DFT results

Formula & Space group & Method & Remark & Result \\
\hline
B2 HfCo & Pm-3m & optB86b-vdW & - & net moment per formula unit 0.00 μB \\
BaFe2OS2 & Pmmn & r²SCAN & - & net moment 0.00 μB per formula unit \\
Pd5Sb & Cmmm & r²SCAN & - & net magnetic moment 0.00 μB per formula unit \\
VZnC & P4/nmm & r²SCAN & - & magnetic moment 0.00 μB/formula unit \\
Sc6ZnBi2 & P-62m & r²SCAN & - & magnetic moment 6.08 μB per formula unit \\
InBiFe2O6 & R3 & revTPSS & - & magnetic moment 0.00 μB/formula unit \\
LuAlO3 & Cmcm & GGA-PBE & - & net moment 0.00 μB per formula unit \\
CaAg & Cmcm & r²SCAN & - & total magnetic moment 0.00 μB per formula unit \\
Ga4SeS3 & P3m1 & r2SCAN+rVV10 & - & net moment per formula unit 0.00 μB \\
Hf12SeS2 & R-3 & r²SCAN & - & total magnetic moment 0.00 μB/formula unit \\
Mn3Pd5CuPb & C2/m & r²SCAN & - & magnetic moment 0.00 μB/formula unit \\
Ga2OF2 & C2/c & r2SCAN+rVV10 & - & net moment 0.00 μB/formula unit \\
Ba4Mn2Ti3As2O9 & I4mm & r2SCAN+rVV10 & - & net moment 0.00 μB per formula unit \\
CoRh & Amm2 & AM05 & another spin order may be lower & magnetic moment 2.05 μB/formula unit \\
Cs4TiVF10 & C2/m & GGA-PBEsol & another spin order may be lower & net magnetic moment 3.00 μB/formula unit \\
cadmium gallate & Pnma & r²SCAN & - & net magnetic moment 0.00 μB/formula unit \\
SrCaPt2 & Amm2 & GGA-PBEsol & - & net magnetic moment 0.00 μB per formula unit \\
CaLu2O4 & Cmcm & r²SCAN & - & net magnetic moment per formula unit 0.00 μB \\
HfVI6 & C2/m & HSE06+D3(BJ) & - & total magnetic moment 0.00 μB/formula unit \\
mercury gallium telluride & I-42m & r2SCAN+rVV10 & - & total spin moment per formula unit 0.00 μB \\
YPb2Mn3O8 & P4/mmm & PBE+U & another spin order may be lower & total magnetic moment per formula unit 12.00 μB \\
Mg2V3O8 & P31c & PBE+U & another spin order may be lower & total spin moment 3.00 μB/formula unit \\
C8H10N4NiO6S2 & P-1 & r2SCAN+rVV10 & - & total spin moment 2.00 μB per formula unit \\
cadmium sulfite & P2_1/c & r²SCAN & - & total magnetic moment per formula unit 0.00 μB \\
MgCdHf2N4 & P2/c & r²SCAN & - & total spin moment 0.00 μB per formula unit \\
Lu2Sc4WN8 & Imm2 & r²SCAN & - & total magnetic moment per formula unit 0.00 μB \\
ZnAlSbSe & Pmm2 & HSE & - & net moment per formula unit 0.00 μB \\
V2MoSeTe5 & Cm & rVV10 & other calculations of this phase find no net moment & magnetic moment 1.47 μB/formula unit \\
fluorite-type lead dioxide & - & r²SCAN & - & magnetic moment per formula unit 0.00 μB \\
NaLi2N3 & Pmmm & r²SCAN & - & magnetic moment per formula unit 0.00 μB \\
CoPt3AgCd3 & P4mm & GGA-PBE & another spin order may be lower & magnetic moment per formula unit 1.71 μB \\
La2CrAl3 & P6_3/mmc & N12 & other calculations of this phase find no net moment & net moment per formula unit 2.63 μB \\